Calculated properties

hexagonal Mn3Ge [P63/mmc], Te in dilute solid solution
functional: r²SCAN
remark: it replaces Ge; with a chemical potential of -0.48 eV for the replaced atom
heat of solution from its element: 0.76 eV

SnSe [R-3m]
functional: r²SCAN+rVV10
remark: without LO-TO splitting
top optical phonon: 209 cm⁻¹

WMo2Cr [F-43m], (110) surface, 6.5 Å film
functional: GGA-PBEsol
remark: doubtful
net moment: 0.18 μB per atom

Cr2MoF8 [C2/m]
functional: r²SCAN
mean spins with what they induce (Cr): 3.46 μB
mean spins with what they induce (Mo): 2.91 μB

PtZn2Al6 [Immm]
functional: r²SCAN
calculated band gap: 0.00 eV

Sr2ZnO3 [Immm]
functional: LDA
energy of formation: -2.70 eV per atom

ZnAsP [R3m]
functional: WC
remark: doubtful: it includes the strain energy of another functional's geometry
energy of formation: 0.19 eV per atom

LaIn3S6 [P21/m]
functional: r²SCAN
electrons per atom (filled shells, La 5d): 1.8
electrons per atom (filled shells, La 4f): 0.2
band centre from the valence band top (filled shells, La 4f): -1.58 eV
electrons per atom (filled shells, In 5s): 0.9
band centre from the valence band top (filled shells, In 5s): -5.94 eV
electrons per atom (filled shells, In 5p): 1.5

RbInH2 [Pnma]
functional: r²SCAN
mean Bader basin volume (Rb): 29.6 Å³
mean Bader basin volume (In): 30.1 Å³
mean Bader basin volume (H): 14.9 Å³

N [Immm], at 4.5 GPa
functional: HSE06+BSE
binding energy of the lowest direct exciton: 4.811 eV
energy of the lowest bright exciton: 7.410 eV
onset of strong absorption (10 per μm): 7.283 eV
reflectance at 589 nm: 4.647 %
refractive index at 589 nm: 1.550
experimental value: N2 (solid) at ambient pressure: refractive index = 1.22 (4 K)

Mg2NbMoO6 [R3]
functional: r²SCAN+U
mean spins with what they induce (Mo): 3 μB

Cd3BeTe4 [I-42m]
functional: r²SCAN+rVV10 shifted to the HSE06 gap
calculated onset above band gap: 0.06 eV
onset of direct absorption at 10 per μm: 3.14 eV
direct absorption at 589 nm: 0.78 per μm
efficiency of an ideal solar cell 0.5 μm thick by direct absorption: 19.3 %

ZrPt4S7Se3 [P3m1]
functional: HSE06
calculated band gap: 0.21 eV

dhcp Co
functional: r²SCAN
absorption of a small sphere in water (400 to 700 nm): 11 μm²/μm³
absorption of a small sphere in water (700 to 1350 nm): 3.9 μm²/μm³

MgAl2P2 [P63/mmc], lattice fixed to that of MgIn2P2
functional: r²SCAN
bulk modulus: 38 GPa

Ba2BiO4 [P1]
functional: r²SCAN
gap slope with pressure: -20.1 meV/GPa
calculated gap slope with log volume: 1.80 eV
calculated least direct gap slope with log volume: -0.06 eV
hydrostatic bulk modulus: 89.3 GPa